Simulation summary

Au2Ag2In in C2/m was studied in SevenNet-l3i5 (machine-learned potential), where its unit-cell volume (Z = 2) equals 188.8 Å³.
Sn2GeSi in Fmm2 was studied in PET-MAD-S 1.6 (machine-learned potential), where its unit cell volume equals 471.6 Å³ and its number of formula units Z equals 4.
Within PET-OMAD-S (machine-learned potential), Ga3As2Sb in C2 is found to have a unit-cell volume (Z = 4) of 588.0 Å³.
Within r²SCAN, Ba2Ga in Pnma is found to have a unit cell volume (Z = 4) of 489.2 Å³ and a volume per atom of 40.77 Å³.
Within GGA-PBEsol, Cs6OTe2 in P-3m1 is found to have a conventional cell volume (9 atoms) of 368.6 Å³.
Within optB88-vdW, Li2IrGa in F-43m is found to have a volume of the unit cell (Z = 4) of 216.5 Å³ and a volume per atom of 13.53 Å³.
Fe3Rh4Al in Pmmm was studied in r²SCAN, where its unit cell volume (Z = 1) equals 106.7 Å³.
Within r²SCAN+rVV10, Ti4S2Se3Te3 in P3m1 is found to have a volume of the unit cell of 285.7 Å³ and a number of formula units Z of 1.
ScIn2N3 in Cc was studied in GGA-PBE, where its cell volume equals 373.7 Å³ and its number of formula units Z equals 4.
In4SSe5 in C2/m was studied in PET-OMAD-S (machine-learned potential), where its unit-cell volume equals 498.7 Å³, its number of formula units Z equals 2 and its volume per atom equals 24.94 Å³.
Within GGA-PBEsol, PbCaTi2O6 in Cmcm is found to have a volume of the conventional unit cell (40 atoms) of 463.7 Å³.
lithium tantalate in Pnma was studied in r²SCANh, where its unit cell volume (20 atoms) equals 201.2 Å³.
NiGa in P6/mmm was studied in GGA-PBEsol, where its unit-cell volume (6 atoms) equals 82.56 Å³.
Within r²SCAN, CuAlF5 in Immm is found to have a volume of the unit cell of 158.6 Å³ and a number of formula units Z of 2.
RuSb4 in C2221 was studied in HSE, where its conventional cell volume (20 atoms) equals 499.8 Å³.
Within GGA-PBEsol, C40 NbSi2 in P6222 is found to have a unit cell volume (9 atoms) of 129.6 Å³.
Within r²SCAN+rVV10, Zn(C4H6N2)(HPO3) in P21/c is found to have a unit-cell volume (72 atoms) of 753.8 Å³.
NaSb3O4Br2 in Amm2 was studied in MACE-MPA-0 (machine-learned potential), where its cell volume V equals 378.8 Å³ and its number of formula units Z equals 2.
Within GGA-PBEsol, CaMg3 in Fm-3m is found to have a conventional cell volume (Z = 4) of 407.3 Å³.
ScAl3Te6 in P-31c was studied in r²SCAN+rVV10, where its volume of the conventional unit cell (Z = 2) equals 772.4 Å³.
Si3GeO8 in Pmmm was studied in HSE, where its unit-cell volume equals 97.55 Å³ and its number of formula units Z equals 1.
tin disulfide in Pna21 was studied in r²SCAN, where its volume of the conventional unit cell equals 342.2 Å³, its number of atoms in the cell equals 12 and its volume per atom equals 28.52 Å³.
La3Ni3Bi in P63/m was studied in r²SCAN+rVV10, where its volume of the unit cell equals 339.8 Å³, its number of formula units Z equals 2 and its volume per atom equals 24.27 Å³.
Within vdW-DF3-opt2, tetragonal silicon disulfide is found to have a unit cell volume (Z = 4) of 258.6 Å³.
Within r²SCAN+rVV10, Na3PrHo2Se6 in C2/m is found to have a cell volume V of 615.1 Å³, a number of atoms in the cell of 24 and a volume per atom of 25.63 Å³.
Within r²SCAN+rVV10, Ni2GaGe in P21 is found to have a cell volume (8 atoms) of 98.00 Å³.
Hf6InGaN in P3m1 was studied in HISS, where its cell volume V (Z = 1) equals 170.5 Å³.
Al4NbGa3 in I4/mmm was studied in PET-OMat-S (machine-learned potential), where its unit cell volume (16 atoms) equals 275.2 Å³ and its volume per atom equals 17.20 Å³.
BiCoO3 in R3m was studied in GGA-PBEsol (remark: doubtful), where its conventional cell volume (hexagonal axes, 15 atoms) equals 168.2 Å³.
YNi2Si2 in I4/mmm was studied in GGA-PBEsol, where its unit-cell volume (Z = 2) equals 145.5 Å³ and its volume per atom equals 14.55 Å³.
Within r²SCAN, RbTl2F7 in I4/mmm is found to have a conventional cell volume (20 atoms) of 300.6 Å³.
Ca6AuIn2 in P-62m was studied in r²SCAN, where its unit-cell volume equals 285.1 Å³ and its number of formula units Z equals 1.